| compound | space group | case | theory | result |
|---|---|---|---|---|
| rhombohedral YCo2Cu | R3m | - | DFT (r2SCAN) | relative change in magnetic moment per unit volumetric strain, (dM/M)/(dV/V) 0.78; bulk modulus of elasticity 103 GPa |
| trigonal CsRbAu2Hg2 | P-3m1 | - | DFT (r2SCAN) | Au 5d partial density of states at the Fermi level per eV per Au atom 0.023; Hg 5d partial density of states at the Fermi level per eV per Hg atom 0.005 |
| orthorhombic TlSc2PuO8 | Cmmm | - | DFT (r2SCAN) | energy above the convex hull 80 meV/atom; crystal binding energy relative to isolated atoms 5.60 eV per atom; volumetric mass density 7.06 g cm⁻³; formation energy E_f calculated with spin–orbit coupling (SOC) -2.636 eV per atom |
| CuVO(SeO3)2 | P21/c | - | r2SCAN+rVV10 | enthalpy of formation -1.32 eV per atom |
| rhombohedral MgZnSeTe | R3m | neutral Se-on-Te antisite, cell size N_atoms = 28 | DFT (r2SCAN) | mean outward NN displacement Δr around the defect -0.155 angstrom; maximum displacement of a host atom from its unrelaxed position 0.166 angstrom |
| Li2SnF6 | P-31m | - | DFT (r2SCAN) | average volume per atom 10.6 Å³/atom |
| TaNb2O6 | P42/mnm | - | DFT (r2SCAN) | plasma frequency 2.19 eV; rms band velocity at the Fermi level 3.05 ×10⁵ m/s; electrical resistivity times electron MFP 31.6 ×10⁻¹⁶ Ω m²; plasma frequency along the direction where it is lowest 1.07 eV; maximum plasma energy ħω_p 2.58 eV; ρλ along the most favorable axis 22.9 ×10⁻¹⁶ Ω m² |
| MgZrCo2 | Fm-3m | +4.5% biaxial strain in the (110) plane | DFT (r2SCAN) | electronic density of states near the Fermi level (within about 0.2 eV) 0.366 states/eV per atom; ⟨vF⟩ 3.180 10⁵ m/s; strain energy 43.53 meV/atom; ⟨σ∥⟩ (tension positive) 9.898 GPa |
| Ni6Cu2N | Fm-3m | - | DFT (r2SCAN) | imaginary part of the interband dielectric function at 3 eV 12; imaginary part of the interband dielectric function at 5 eV 8.2 |
| MnAu5 | Pmmn | no spin | DFT (r2SCAN) | electronic density of states near the Fermi level (within about 0.4 eV) 1.192 states/eV per atom; total energy relative to the ferromagnetically initialized calculation 3391 meV per Mn atom |
| rhombohedral La2Rh3Sn | R-3m | - | DFT (r2SCAN) | colour parameter L* 77; CIE a* 3; yellowness (b*) 2; CIE 1976 a,b chroma 4 |
| monoclinic Gd2Cu2As3O | P21/m | - | DFT (r2SCAN) | volumetric mass density 7.93 g cm⁻³; energy above the lowest-energy combination of other phases 1 meV/atom; crystal binding energy relative to isolated atoms 4.80 eV per atom; DOS(EF) 0.29 per eV per atom |